Crystal	Symmetry	System	Functional	DOS within ~0.4 eV of EF [states/eV per atom]
Sr5PtAg2	P-1, #2	Co_{Pt}, substituted fraction x = 1/4	r2SCAN meta-GGA	0.667